DFT results

Formula & Symmetry & Method & Remark & Total magnetic moment [μB/formula unit] \\
\hline
Cs6HTe2F & Fm-3m & r2SCAN+rVV10 & - & 0.00 \\
sodium metathioantimonite & C2/m, No. 12 & r2SCAN+rVV10 & - & 0.00 \\
ferric orthophosphate & Cmcm, No. 63 & DFT-PBE & not the ground state & 4.98 \\
Fe3O4 & Pm & r2SCAN+U & - & 4.50 \\
rhodium(III) oxide hydroxide & R3m, No. 160 & DFT (r2SCAN) & - & 0.00 \\
Cs$_{2}$AgScF$_{6}$ & Fm$\bar{3}$m, No. 225 & PBE0 & - & 0.00 \\
CuAl2-type iron digermanide & - & DFT (LDA) & other calculations of this phase find no net moment & 0.87 \\
CoNi & R$\bar{3}$m, No. 166 & DFT (r2SCAN) & - & 2.53 \\
SrTa$_{2}$O$_{4}$ & Pbcm, No. 57 & hybrid DFT (HSE06) & - & 0.00 \\
CdI2-type vanadium(IV) telluride & - & DFT (LDA) & other calculations of this phase find no net moment & 0.83 \\
Zr$_{3}$Ti$_{3}$NiSb$_{2}$ & P$\bar{6}$2m, No. 189 & DFT (r2SCAN) & - & 0.00 \\
MnFe$_{2}$Pt$_{4}$Ni$_{5}$ & Pmm2, No. 25 & DFT (LDA) & another spin order may be lower & 13.55 \\